Calculations on triclinic Cu2InAlS2Se2 (P1, No. 1) with TM yield a cell volume per atom of 21 Å³ per atom.
Calculations on orthorhombic In4AlN5 (Imm2, No. 44) (+2.4% strain along the [010] axis, no transverse cell relaxation) with mTASK yield a calculated VBM–CBM gap of 0.7 eV.
With DFT (r2SCAN), we obtain for tetragonal Ca6GaAl (I4/mmm, No. 139) a formation energy of -0.2 eV/atom.
Calculations on the point defect Va_In in tetragonal AgCd2InSe4 (I-42m, No. 121) (defect formation energy minimized over growth conditions) with r2SCAN+rVV10 with HSE06 band edges (remark: further charges may be stable) yield a formation energy at the VBM for charge state +3 of 2.17 eV, a formation energy at the VBM for charge state +2 of 1.95 eV, a formation energy at the VBM for charge state +1 of 2.19 eV, a formation energy at the VBM for charge state 0 of 2.37 eV, a formation energy at the VBM for charge state -1 of 3.07 eV and a formation energy at the VBM for charge state -2 of 4.00 eV.